When Al6As8GaIn [Imm2, No. 44] is calculated with PET-OMAD-S (machine-learned potential), the volume of the conventional unit cell (32 atoms) is 752.0 Å³. When Pb3SnTe4 [C2/m, No. 12] is calculated with AM05, the volume of the conventional unit cell is 529.5 Å³ and the number of formula units Z is 2. When ZnO [Pnma] is calculated with hybrid DFT (HSE06), the volume of the conventional unit cell (16 atoms) is 196.3 Å³. When C4Nb3Ta [Cmmm, No. 65] is calculated with PET-OMAD-S (machine-learned potential), the volume of the conventional unit cell is 176.2 Å³, the number of formula units Z is 2 and the volume per atom is 11.01 Å³. When SiTaV [P4/nmm, No. 129] is calculated with DFT (r2SCAN), the volume of the conventional unit cell (6 atoms) is 92.72 Å³. We ran DFT-PBEsol on Cd5PbS4SeTe [Cm, No. 8] and found that its volume of the conventional unit cell (Z = 2) is 664.4 Å³. When MgCdSn2As4 [I-4] is calculated with PBEsol+D3(BJ), the volume of the conventional unit cell is 430.7 Å³ and the number of formula units Z is 2. When C7H5IO2 [P21] is calculated with HSE06+D3, the volume of the conventional unit cell (30 atoms) is 361.9 Å³. When Ga2NiSe4 [P-3m1, No. 164] is calculated with DFT (r2SCAN), the volume of the conventional unit cell is 163.0 Å³ and the number of formula units Z is 1. We ran r2SCAN+SOC on TaZn3 [P-6m2, No. 187] and found that its volume of the conventional unit cell (Z = 1) is 61.88 Å³. We ran MACE-MPA-0 (a learned potential that was trained on PBE), at its own relaxed structure and not DFT's on AlCl3 [C2/m] and found that its volume of the conventional unit cell (Z = 4) is 409.0 Å³. We ran DFT (r2SCAN) on BS4Th5 [I4/m, No. 87] and found that its volume of the conventional unit cell is 467.8 Å³ and its number of atoms in the cell is 20. When C14H10N4O4 [P-1, No. 2] is calculated with r2SCAN+D3(BJ), the volume of the conventional unit cell (32 atoms) is 323.8 Å³. We ran DFT (r2SCAN) on Al2COTi6 [P4/mnc, No. 128] and found that its volume of the conventional unit cell (Z = 2) is 282.0 Å³. When Cr2VW [F-43m, No. 216] is calculated with DFT (r2SCAN), the volume of the conventional unit cell is 214.2 Å³, the number of formula units Z is 4 and the volume per atom is 13.39 Å³. When Al3GaSb4 [P-4m2, No. 115] is calculated with DFT (r2SCAN), the volume of the conventional unit cell is 234.5 Å³ and the number of atoms in the cell is 8. We ran hybrid DFT (HSE06) on Cu2Ni2SnZn3 [P6_3/mmc, No. 194] and found that its volume of the conventional unit cell is 218.6 Å³ and its number of formula units Z is 2. When B4LuTi [P6/mmm, No. 191] is calculated with DFT (r2SCAN), the volume of the conventional unit cell (Z = 1) is 58.32 Å³. When AlGa2In3P6 [P3m1, No. 156] is calculated with DFT (r2SCAN), the volume of the conventional unit cell is 276.1 Å³, the number of formula units Z is 1 and the volume per atom is 23.01 Å³. When B6LaMnO18Sr6 [P-1, No. 2] is calculated with r2SCAN+U, the volume of the conventional unit cell is 407.7 Å³ and the number of atoms in the cell is 32. We ran DFT-PBE on CoRuSi2 [P2_1, No. 4] and found that its volume of the conventional unit cell is 98.66 Å³, its number of atoms in the cell is 8 and its volume per atom is 12.33 Å³. We ran DFT-PBEsol on CaMg5Y4 [P4/mmm, No. 123] and found that its volume of the conventional unit cell is 272.5 Å³ and its number of atoms in the cell is 10. We ran hybrid DFT (HSE06) on RuSi2Ti2 [Immm, No. 71] and found that its volume of the conventional unit cell (Z = 2) is 144.9 Å³. We ran DFT-PBEsol on BIn2OV4 [P-3m1, No. 164] and found that its volume of the conventional unit cell (8 atoms) is 108.4 Å³. We ran r2SCAN+rVV10 on AgPd2Sb [Fm-3m, No. 225] and found that its volume of the conventional unit cell (16 atoms) is 271.0 Å³. When LiNi2Si [Fm-3m, No. 225] is calculated with DFT (r2SCAN), the volume of the conventional unit cell (16 atoms) is 165.1 Å³. We ran r2SCAN+U+rVV10 on CdCl5CsMn [C2/c, No. 15] and found that its volume of the conventional unit cell is 953.0 Å³ and its number of atoms in the cell is 32. When cubic barium zirconium oxide is calculated with DFT-PBEsol, the volume of the conventional unit cell (5 atoms) is 73.01 Å³ and the volume per atom is 14.60 Å³. We ran MACE-MPA-0 (machine-learned potential) on Co2Ge3 [C2/c, No. 15] and found that its volume of the conventional unit cell is 296.4 Å³, its number of atoms in the cell is 20 and its volume per atom is 14.82 Å³. We ran DFT-PBE on AsGa2P [P3m1, No. 156] and found that its volume of the conventional unit cell is 177.9 Å³ and its number of formula units Z is 2. When Al2Zn [P-3m1, No. 164] is calculated with DFT-PBEsol, the volume of the conventional unit cell is 46.67 Å³, the number of formula units Z is 1 and the volume per atom is 15.56 Å³. When Co3FeSe8 [P2/m] is calculated with r2SCAN+rVV10, the volume of the conventional unit cell is 203.4 Å³ and the number of formula units Z is 1.